DFT results

## CoTa2Si2 (C2/m)
r²SCAN results
cell volume V: 278.6 Å³
number of atoms in the cell: 20

## MgB2GeO6 (R-3)
PET-OMAD-S (machine-learned potential) results
cell volume V (hexagonal axes, 30 atoms): 262.0 Å³

## CoAg4 (P-1)
GGA-PBEsol results
cell volume V: 77.54 Å³
number of formula units Z: 1

## ZnMg2Li (Fm-3m)
WC results
cell volume V: 284.2 Å³
number of formula units Z: 4
volume per atom: 17.76 Å³

## HgPb3Se3Te (R3m)
HSEsol results
cell volume V (hexagonal axes): 669.2 Å³
number of atoms in the cell: 24
volume per atom: 27.88 Å³

## CuCdO2 (P3m1)
GGA-PBEsol results
cell volume V: 53.93 Å³
number of formula units Z: 1

## Ba (Im-3m)
HSE results
cell volume V (2 atoms): 134.0 Å³

## AlGe4 (R-3m)
r²SCAN results
cell volume V (hexagonal axes): 336.1 Å³
number of formula units Z: 3